First-principles data

- Sc₂Ru₅GaB₂ (space group P4/mbm): DFT (r2SCAN) mean Bader basin volume (Sc) 9.7 Å³, mean Bader basin volume (Ru) 16.7 Å³, mean Bader basin volume (Ga) 12.3 Å³, mean Bader basin volume (B) 7.8 Å³
- In5As3Se3 (space group Pmm2): r2SCAN+rVV10 bulk over shear modulus 2.26, longitudinal sound speed 3.39 km/s, transverse sound speed 1.79 km/s, mean sound speed 2.00 km/s, Debye temperature 194 K, minimum lattice thermal conductivity 0.41 W/(m K)
- CaNi2Al4 (space group Pnma): DFT (r2SCAN) electrons per atom (filled shells, Ni 3d) 9.0, band centre from the Fermi level (filled shells, Ni 3d) -2.04 eV, electrons per atom (filled shells, Al 3p) 2.3, band centre from the Fermi level (filled shells, Al 3p) -3.14 eV
- GdDySe2I2 (space group Pmm2): r2SCAN+rVV10 shifted to the HSE06 gap refractive index at long wavelengths 2.29, electronic permittivity 5.23, refractive index at 589 nm 2.43, birefringence at long wavelengths 0.102, birefringence at 589 nm 0.150, Abbe number 11
- In₂Al₆As₃Sb₅ (space group R3m), Si_Sb center (site 5 of 5), site fraction 1/15: GAM theoretical widest gap near the Fermi level 0.203 eV, theoretical gap between filled and empty levels 0.000 eV
- Na₃Bi₂MnSe₆ (space group P1̄): r2SCAN+rVV10 energy above hull 33 meV/atom, cohesive energy 3.22 eV/atom, density 5.67 g/cm³, formation energy with spin-orbit coupling -0.825 eV/atom
- alpha-silicon nitride (space group P31c), Asᵢ center: DD-RSH-CAM (remark: further charges may be stable) transition level above valence band (+3/+2) 1.15 eV, transition level below conduction band (+3/+2) 6.15 eV, transition level above valence band (+2/+1) 2.67 eV, transition level below conduction band (+2/+1) 4.62 eV, transition level above valence band (+1/0) 3.31 eV, transition level below conduction band (+1/0) 3.99 eV
- Zr₉Co₂P₄ (space group P4/mbm): DFT (r2SCAN) (remark: metallic, and in good metals electrons carry most of the heat) bulk over shear modulus 1.65, longitudinal sound speed 6.26 km/s, transverse sound speed 3.62 km/s, mean sound speed 4.02 km/s, Debye temperature 458 K, minimum lattice thermal conductivity 1.1 W/(m K)